Simulation summary

According to TM, MgMn₂Se₂Te (Imm2) (remark: not the ground state) has a hole conductivity effective mass (directional harmonic mean) of 0.311 m_0 and a largest single-site spin moment (m_max) of 4.394 Bohr magnetons.
At the r2SCAN level, zirconium zinc antimonide (Zr₅ZnSb₃) (P6₃/mcm) shows a volume per atom of 21 Å³/atom.
At the r2SCAN level, intermetallic Y₂NiAg (P4/mmm) shows a volume-normalised absorption cross-section of a small spherical particle in water over 400–700 nm of 28 μm²/μm³ and a volume-normalised absorption cross-section of a small spherical particle in water over 700–1350 nm of 8.8 μm²/μm³.
According to r2SCAN, the (110) face of β-Ta₃Ge (Ta-terminated, with Ta and TaGe beneath) has a mean of the two principal surface stresses (tension positive) of 0.4 N/m.
According to the study of a defect (r2SCAN, against HSE06's band edges), interstitial Zn in hexagonal cadmium(II) telluride (P6₃mc) has a defect formation energy for a midgap Fermi level, minimized over the allowed atomic chemical potentials of 1.19 eV and a formation energy of the interstitial with the Fermi level at midgap, referenced to the pure element of 1.19 eV.
At the G0W0+BSE level, aluminium antimonate (Cmcm) shows a binding energy of the lowest Q = 0 exciton of 0.532 eV and a n at 589 nm including e–h interaction of 1.885.
At the HSE06 level, thallium ytterbium sulfide (TlYbS₂) (P6₃/mmc) shows a C33 of 94.36 GPa, a C44 of 23.13 GPa, a Poisson's ratio (Voigt–Reuss–Hill average) of 0.266, a polycrystalline longitudinal sound velocity of 3.466 km/s, a transverse sound velocity vt of the polycrystalline aggregate of 1.957 km/s and an elastic Debye temperature θD of 221.2 K.
At the r2SCAN level, yttrium palladium arsenide (YPdAs) (P6₃/mmc) shows a mean net atomic charge of Y from Bader analysis of 1.82 e, a mean net atomic charge of Pd from Bader analysis of -0.80 e and a mean net atomic charge of As from Bader analysis of -1.02 e.
According to MACE-MPA-0 (machine-learned potential), intermetallic Zr₂FeRh (Cmmm) has a lowest ω_opt(Γ) (< 0 if imaginary) of 81.89 cm-1.
According to r2SCAN, intermetallic YIn₂ (I4₁/amd) has a lightness in the CIE L*a*b* color space of 83, an a* (CIELAB colour) of 0.00, a b* of 2 and a C*ab of 2.
According to r2SCAN+rVV10 shifted to the HSE06 gap, rubidium silver chloride (RbAgCl₂) (Cmcm) has a threshold energy for direct absorption of 1 per micrometer of 3.81 eV, a computed absorption onset relative to the band gap of 0.20 eV, a threshold energy for direct absorption of 10 per micrometer of 5.18 eV, an absorption coefficient at 589 nm from direct transitions of 0.00 per μm and a theoretical maximum power conversion efficiency of a 0.5 μm thick solar cell from direct absorption of 0.3 %.
At the revTPSS level, calcium diiodide (P-3m1) (remark: it relaxed far from the starting structure) shows a volume per atom of 52 Å³/atom.